ZrGe7 [Cmcm]
functional: r²SCAN
electronic density of states at the Fermi level N(EF): 0.181 per eV per atom